First-principles data

formula & space group & functional & remark & result \\
\hline
MnCuGe & F-43m & r2SCAN & - & magnetic moment per formula unit 4.04 μB \\
LiCrTe₂ & P-3m1 & TPSS & other calculations of this phase find no net moment & total spin moment 3.0 μB/formula unit \\
Na5TlS4 & P21212 & r2SCAN & - & total magnetic moment 0.00 μB/formula unit \\
BaSr₄O₅ & C2/m & r2SCAN & - & magnetic moment 0.00 μB/formula unit \\
Co₂(AsO₄)Cl & P2₁/m & r²SCAN+U & - & magnetic moment 0.00 μB per formula unit \\
ScCrSi & Amm2 & PBE & - & net moment per formula unit 0.00 μB \\
BaMg₃TiN₄ & Cm & r2SCAN & - & net moment 0.00 μB per formula unit \\
Mn₄Rh₄Bi₃Sb & P-43m & HSE03 & another spin order may be lower & total spin moment per formula unit 16.66 μB \\
Sr₂YFeO₆ & Fm-3m & PBEsol & another spin order may be lower & net magnetic moment 3.0 μB/formula unit \\
Sr₄FeNbO₈ & Cmmm & r²SCAN+U & - & total spin moment 0.00 μB per formula unit \\
shandite-type Ni₃In₂S₂ & - & r2SCAN & - & net magnetic moment 0.00 μB/formula unit \\
Ba3NiSb2O9 & P63mc & B3LYP & in its own antiferromagnetic order & total spin moment per formula unit 0.00 μB \\
MnIBr & P2/m & r²SCAN+rVV10 & - & net magnetic moment per formula unit 0.00 μB \\
LuCoScSbI₂ & R3m & r²SCAN+rVV10 & - & net magnetic moment 0.00 μB per formula unit \\
NaSnF₃ & Pnma & r2SCAN & - & magnetic moment per formula unit 0.00 μB \\
RbFeO6I & P312 & PBEsol & - & magnetic moment per formula unit 2.00 μB \\
WRe₂S₄Se₂ & P-6m2 & r²SCAN+D3(BJ) & doubtful; another spin order may be lower & net moment 1.19 μB/formula unit \\
BaSrPdIn & R3m & r²SCAN+rVV10 & - & net magnetic moment 0.10 μB/formula unit \\
Ta3Mo3C & Fd-3m & r2SCAN & - & net moment 0.00 μB per formula unit \\
Sc₃NbO & Pm-3m & r2SCAN & - & net magnetic moment 1.03 μB per formula unit \\
SnMo₂O₈ & C2 & vdW-DF3-opt2 & - & total spin moment 0.00 μB per formula unit \\
cubic Laves phase ZrCo₂ & - & HSE06 & in its own antiferromagnetic order & net moment per formula unit 0.00 μB \\
Sc₂Se₂S & C2/m & r²SCANh & - & magnetic moment per formula unit 0.00 μB \\
Ca2LaSi4 & Immm & r2SCAN & - & total magnetic moment 0.00 μB/formula unit \\
YFe₂S₂ & P-3m1 & r2SCAN & the magnetic order is undecided & net magnetic moment 0.00 μB/formula unit \\
ZnSeO₃ & Pnma & r²SCAN+rVV10 & - & net magnetic moment per formula unit 0.00 μB \\
Rb₂KO(NO₂) & I4cm & r2SCAN & - & magnetic moment 0.00 μB per formula unit \\
Rb₂CuNiCl₆ & P-3m1 & revTPSS & another spin order may be lower & magnetic moment 3.0 μB/formula unit \\
Cs₆Al₄O₈(O₂) & Imm2 & r2SCAN & - & magnetic moment 0.00 μB/formula unit \\
Ni₃Cu₄ & C2/m & PBEsol & - & total magnetic moment per formula unit 0.21 μB \\
SrRu3Ga2 & P6/mmm & r2SCAN & - & total magnetic moment 2.95 μB per formula unit \\
SrCdInSbO₆ & R3 & HSE06 & - & net magnetic moment 0.00 μB/formula unit \\